Calculated properties

With r2SCAN+U, we obtain for orthorhombic BaLaFeO₄ in No. 62 a CBM effective mass of 10.00 m_0.
Calculations on tetragonal Cs₂CaAt₂Cl₂ in No. 139 with r2SCAN+rVV10 yield a CBM effective mass of 0.31 m_0.
With r2SCAN+rVV10, we obtain for monoclinic C₁₄H₂₁NO₃ in No. 4 a CBM effective mass of 12.00 m_0.
With revTPSS, we obtain for palmierite-type K₂PbMo₂O₈ (at the lattice parameters of Tl₂PbMo₂O₈) (remark: doubtful) a CBM effective mass of 1.58 m_0.
Calculations on cubic Fr₂AgInCl₆ in No. 225 with r2SCAN+rVV10 yield a CBM effective mass of 0.30 m_0.
With r2SCAN+U, we obtain for monoclinic Ge₂V₂O₇ in No. 15 a CBM effective mass of 8.50 m_0.
Calculations on monoclinic Sr(NO₂)₂·H₂O in No. 4 with r2SCAN yield a CBM effective mass of 18.00 m_0.
Calculations on triclinic C₃₂H₂₈N₁₀O₄S₂ in No. 2 with r2SCAN+rVV10 yield a CBM effective mass of 2.30 m_0.
With r2SCAN+U, we obtain for orthorhombic MgCrO₃ in No. 62 a CBM effective mass of 3.20 m_0.
Calculations on cubic NaRa₂ReO₆ in No. 225 with r2SCAN yield a CBM effective mass of 1.10 m_0.
Calculations on tetragonal ordered Rb₀.₅Na₀.₅CaP in No. 99 with r2SCAN (remark: doubtful) yield a CBM effective mass of 0.64 m_0.
Calculations on zinc metagermanate ilmenite ([0001]–[11̄00] shear strain: +2.25%) with AK13 yield a CBM effective mass of 0.30 m_0.